Simulation summary

formula & space group & case & measured & method & remark & result \\
\hline
YRu$_3$Si$_2$(11$\bar{2}$1) & P6/mmm & terminated by half a layer of Ru over YRu$_2$Si$_2$ & - & DFT (r2SCAN) & - & work function φ 4.5 eV \\
rhombohedral Fe$_2$O$_3$(0001)/cubic CdSe(111)A junction & - & - & - & r2SCAN+rVV10 with HSE06 band edges & - & ΔE$_v$ (Fe$_2$O$_3$ relative to CdSe) -0.72 eV; ΔE$_c$ (Fe$_2$O$_3$ relative to CdSe) 1.33 eV \\
Cs$_3$BaCa$_2$Cl$_9$ & P$\bar{3}$m1 & - & - & r2SCAN+rVV10 shifted to the HSE06 gap & - & refractive index at 589 nm (E ⊥ c) 1.65; refractive index for 589 nm light polarised parallel to the c-axis 1.66 \\
CsZnP & P63/mmc & - & - & DFT (r2SCAN) & - & bulk modulus K 39 GPa \\
Sc$_4$Se$_3$S$_2$ & C2/m & - & - & DFT (r2SCAN) & - & bulk modulus K 66 GPa \\
Sr$_3$Ga$_9$Al$_2$ & Immm & - & - & DFT (r2SCAN) & - & unscreened plasma energy of the conduction electrons 5.04 eV; unscreened plasma energy (minimum over polarisation directions) 4.64 eV; energy of the lowest-lying plasmon 13.09 eV; plasmonic quality factor −ε$_1$/ε$_2$ at 633 nm 0.10; solar absorptance at zero transmittance 33 %; T$_{vis}$ of a 10 nm film 14 % \\
Ca$_2$PdF$_6$ & Cmce & - & - & DFT (r2SCAN) & - & mean net atomic charge of Ca from Bader analysis 1.70 e; mean net atomic charge of Pd from Bader analysis 1.17 e; mean net atomic charge of F from Bader analysis -0.76 e \\
AgCoF6 & P-1 & at 300 K & - & r2SCAN+U+rVV10 & - & median free path of the heat carriers 14 nm; median group velocity of heat-carrying phonons 2.7 km/s; median heat-carrier lifetime 5.0 ps \\
V3Sn & Pm-3n & - & - & r2SCAN with spin–orbit coupling & - & orbital moment μ$_L$ of V with magnetisation parallel to [1 $\bar{1}$ $\bar{1}$] -0.018 Bohr magnetons; orbital moment μ$_L$ of V with magnetisation parallel to [110] -0.019 Bohr magnetons \\
Nb$_3$V$_3$Sb$_2$ & R32 & - & - & DFT (r2SCAN) & - & worst-axis ρ$_{0λ}$ 39.9 ×10⁻¹⁶ Ω m² \\
HfTiO$_4$ & P$\bar{1}$ & - & HfTiO4 (orthorhombic, Pbcn): optical gap 3.42 eV (nanostructure, nanocrystalline sputtered film, allowed indirect transition, optical transmission) & hybrid DFT (HSE06) & - & calculated band-gap energy 4.9 eV \\
EuIr$_2$P$_2$ & P3$_2$21 & at a temperature of 300 K & - & DFT (r2SCAN) & - & phononic part of the thermal conductivity 5.5 W m⁻¹ K⁻¹; lattice contribution to thermal conductivity in the isotopically pure limit 5.6 W m⁻¹ K⁻¹; κ$_{lat}$ (grain size 100 nm) 3.3 W m⁻¹ K⁻¹; lattice thermal diffusivity (D$_{lat}$) 2.7 mm²/s; constant-volume heat capacity 2.03 MJ/(m³ K); anharmonic linewidth/frequency (heat-capacity-weighted, %) 0.59 \\
FeNiGa$_2$ & P4/mmm & - & - & DFT (r2SCAN) & - & C11 261 GPa; C12 64.8 GPa; C13 126 GPa; C33 197 GPa; C44 98.7 GPa; C66 40.2 GPa \\
Tl$_3$BiPu$_3$Se$_8$ & R$\bar{3}$m & - & - & r2SCAN+rVV10 & - & magnitude of the Pu spin magnetic moment with spin-orbit coupling 4.43 Bohr magnetons \\
CsSrH2F & P4/mmm & at 1 GPa & - & DD-r2SCANH+SOC & - & calculated minimum direct band gap 5.357 eV \\
CuAlF$_6$ & P$\bar{3}$ & - & - & hybrid DFT (HSE06) & doubtful & net magnetization 0.1 Bohr magnetons per atom \\
Ag2MgGeTe4 & I-42m & - & - & r2SCAN+rVV10 & - & bulk modulus K 45 GPa \\
La4Ni2Sn5 & C2/m & - & - & DFT (r2SCAN) & - & nearest-neighbour Ni–Sn distance 2.62 Å; nearest-neighbour La–Sn distance 3.23 Å \\
MnNiIr$_2$ & I4/mmm & - & - & DFT (r2SCAN) & - & interband ε$_2$ at 0.5 eV 191; interband ε$_2$ at 0.75 eV 97; interband ε$_2$ at 1 eV 62; interband ε$_2$ at 1.25 eV 49; interband ε$_2$ at 1.5 eV 41; interband ε$_2$ at 2 eV 29 \\
Mo$_3$Si–Cd$_2$SeTe(001) interface & - & - & - & r2SCAN with HSE06 band edges & this method failed a lab check: a barrier's change between two contacts on one III–V crystal; this method failed a lab check: a barrier's change between two nitrides or other such compounds on Si or Ge & n-type SBH 0.15 eV; p-type SBH 0.95 eV \\
Hf$_2$SiN & P6$_3$/mmc & - & - & DFT (PBEsol) & - & lowest zone-centre optic mode frequency (negative when imaginary) 68.61 cm-1 \\
KFeMo2O8 & P-3m1 & - & - & r2SCAN+U & - & largest sphere-integrated spin magnetisation 4.05 Bohr magnetons \\
Rb$_3$Ni$_2$F$_9$ & P6$_3$/mmc & - & - & PBE+U & - & net magnetization 0.4 Bohr magnetons per atom \\
La$_3$ScAs$_4$ & P6$_3$/mmc & - & - & r2SCAN+rVV10 & - & net magnetization 0.0 Bohr magnetons per atom \\